Zn3NiS5 [Cmc2_1, orthorhombic] was studied in r2SCAN+rVV10, where its E_f equals -0.7 eV atom⁻¹.
Within r2SCAN+U, MnTiO4 [P2_1/c, monoclinic] is found to have an effective mass of holes in the b direction of 1.7 m_0, an effective hole mass 6° away from the [10−1] direction of 1.8 m_0 and an effective hole mass 6° away from the [101] direction of 2.2 m_0.
C4H7N3O2 [P21/c] was studied in HSE06, where its calculated minimum direct band gap equals 4.85 eV and its calculated fundamental gap including spin–orbit effects equals 4.78 eV.
a-C–H (73 at.% C and 27 at.% H, 2.692 g/cc) was studied in r2SCAN+rVV10 (remark: a learned potential made the glass; the glass is under strong stress; this method failed its lab check; its conductivities tend to be low), where its 100 K thermal conductivity by the Allen-Feldman (AF) method equals 0.435 W/(m K), its 150 K thermal conductivity by the Allen-Feldman (AF) method equals 0.819 W/(m K), its 200 K thermal conductivity by the Allen-Feldman (AF) method equals 1.21 W/(m K), its 250 K thermal conductivity by the Allen-Feldman (AF) method equals 1.57 W/(m K), its 400 K thermal conductivity by the Allen-Feldman (AF) method equals 2.36 W/(m K) and its 500 K thermal conductivity by the Allen-Feldman (AF) method equals 2.69 W/(m K).
Within r2SCAN+rVV10, Li2PoBr6 [P-31m, trigonal] is found to have a mean Bader atomic volume of lithium of 3.9 Å³, a mean Bader atomic volume of polonium of 20.7 Å³ and a mean Bader atomic volume of bromine of 37.1 Å³.
La3Au2 [I4/mmm] was studied in r2SCAN, where its maximum ρλ over the transport axes equals 67.0 ×10⁻¹⁶ Ω m².
Within HSE06, Ga substituting for As (6-fold site) in α-As2Te3 [C2/m] (1 in 12) is found to have a calculated largest Eg near the Fermi energy of 0.555 eV and a calculated energy gap between occupied and unoccupied states of 0.555 eV. In experiments on undoped As2Te3 (C2/m), the band gap is 1.0 eV (298 K).
HfZn2Ga5 [C2/m, monoclinic] was studied in r2SCAN, where its mean atomic volume equals 17 Å3/atom.